DFT results

formula, symmetry, case, theory, remark, E_form [eV per atom], expt.
AlGaN₂, "P3m1, No. 156", "38% unlike-species pairs, P3m1 ordering", r2SCAN+D3(BJ), doubtful: it includes the strain energy of another functional's geometry, -1.22, -
C₉H₇N₃OTe, "P1̄, No. 2", -, rVV10, -, -0.11, -
InPbClI₂, "Cmcm, No. 63", -, DFT (LDA), doubtful: it includes the strain energy of another functional's geometry, -0.94, -
MoRuP, Pnma, no spin, r2SCAN+rVV10, -, -0.57, -
Fe2Pt5Ni2Si, P4/mmm, -, PET-OMat-S (machine-learned potential), -, -0.20, -
Ti6PdC4, Cmcm, -, DFT-r2SCAN, -, -0.87, -
In₄Al₃Sb₆As, "R3m, No. 160", -, DFT (LDA), -, -0.13, -
Na₂AlTaO₅, "Pnma, No. 62", -, DFT-r2SCAN, -, -2.84, -
K₃La₂ScS₆, "C2/m, No. 12", -, r2SCAN+rVV10, -, -2.13, -
AgAlSiTe₄, "I4̄, No. 82", -, DFT-r2SCAN, -, -0.30, -
Ag₂BiIO₆, "C2/m, No. 12", -, r2SCAN+rVV10, -, -0.57, -
V2NiIn5, P4/mbm, -, DFT (LDA), -, 0.04, -
Ca₂CdTe₂S, "Immm, No. 71", -, SevenNet-0 (machine-learned potential), -, -1.32, -
CaSnF₆, "P312, No. 149", -, DFT-r2SCAN, -, -3.31, -
PdPt₂Al₃, "P4/mmm, No. 123", -, WC, -, -0.91, -
KPbIF₂, "Cmcm, No. 63", -, DFT-r2SCAN, -, -2.25, -
HgNp(PO₄)₂, "C2/m, No. 12", -, r2SCAN+U, -, -2.50, -
MnRhP, "P6̄2m, No. 189", -, SevenNet-l3i5 (machine-learned potential), -, -0.53, -
TaNbNiPd, "P4mm, No. 99", -, DFT-r2SCAN, -, -0.26, -
Co2P, Pm, -, DFT-r2SCAN, -, -0.40, "Co2P (anti-PbCl2 type, Pnma): formation enthalpy -0.6215 eV/atom (from red phosphorus)"
ZrPdAg, P4/nmm, -, DFT-HSE06, -, -0.47, -
ScVO4, P2/c, -, DFT-r2SCAN, -, -3.12, -
BaZnCu₂P₂, "P3̄m1, No. 164", -, DFT-PBEsol, -, -0.46, -
YCo₂BSi, "I4mm, No. 107", -, DFT-PBEsol, -, -0.71, -